With HSE06, we obtain for ordered Sr$_{0.5}$Ca$_{0.5}$Si$_2$(11-20) surface (space group P-3m1) (3.9 Å thin film) (remark: doubtful: this k-mesh is coarse for a metal) a surface electron affinity χ of 3.63 eV.
With HSE06, we obtain for a 2D sheet of PbAt$_2$ (bilayer, parallel stacking, At over Pb) an electron affinity χ of 3.76 eV.
Calculations on Ba$_4$As$_2$O(100) surface (space group I4mm) (10.1 Å thin film) with r2SCAN yield a surface electron affinity χ of 1.31 eV.
Calculations on Ca$_3$Al$_2$Ge$_4$(110) surface (space group C2/m) (3.8 Å thin film) with r2SCAN yield a surface electron affinity χ of 3.09 eV.
Calculations on PSe(100) surface (space group P2$_1$/c) (outermost layer Se, subsurface PSe, from the bulk band edges) with r2SCAN+rVV10 yield a surface electron affinity χ of 3.35 eV.
With HSE06, we obtain for defect chalcopyrite zinc indium selenide(001) surface (outermost layer a half layer of In, subsurface 2 Se, from the bulk band edges) a surface electron affinity χ of 4.11 eV.
With r2SCAN, we obtain for the (130) surface of Hf2ZrN4 (space group Cmcm) (ending in N over Zr, from the bulk band edges) a surface electron affinity χ of 3.84 eV.
With PBEsol, we obtain for the (100) surface of SrGaAlSe4 (space group P4/nbm) (3.8 Å film) a surface electron affinity χ of 3.35 eV.